Q: What does r²SCAN give for Ag5Sn (No. 189) (biaxial ε∥ = +2%, (0001) plane)?
A: The lowest q = 0 optical phonon frequency ν_opt (minus sign if imaginary) is 65.41 1/cm.

Task: estimate the PBEsol result for 3R β-CCuNS ([11-20] axis strained uniaxially by -1%).
Answer: lowest q = 0 optical phonon frequency ν_opt (minus sign if imaginary) 129.6 1/cm, mean clamped-ion dielectric constant 5.070 and long-wavelength refractive index n∞ averaged over polarisation directions 2.252

Task: estimate the r²SCAN result for F8H2K2Pd (No. 14).
Answer: electron DOS effective mass 10 mₑ, effective density of states for electrons at T = 300 K 8.2e+20 cm^-3, ΔE to next CB 0.00 eV, mh 12 mₑ, hole DOS mass mdh 19 mₑ and effective density of states for holes at T = 300 K 2.1e+21 cm^-3

Q: What does r²SCAN give for Bi3Hf4 (No. 220)?
A: The mean atomic volume is 23.9 Å3/atom.